{"formula": "a-Al0.53Si0.39B0.08O0.956N0.493", "xc": "r2SCAN+rVV10", "remark": "a learned potential made the glass", "longitudinal acoustic (LA) sound velocity vLA [km/s]": 8.22, "transverse sound velocity [km/s]": 4.75}